Simulation summary

According to DFT (r2SCAN), CsVO2(SeO3) (P21) has an electron effective mass at 19° from the normal to the bc plane of 15 m_e, an effective mass of electrons along the crystallographic b axis of 22 m_e and a conduction-band effective mass at 19° from the c axis of 32 m_e.